Computed values

compound, symmetry, functional, result
Hg6S2Se3Te, "P1, triclinic", r2SCAN+rVV10, volume of the unit cell 344.4 Å³; number of atoms in the cell 12; volume per atom 28.70 Å³
GeHf3O8, "C2, monoclinic", PBEsol, volume of the conventional unit cell 659.3 Å³; number of atoms in the cell 24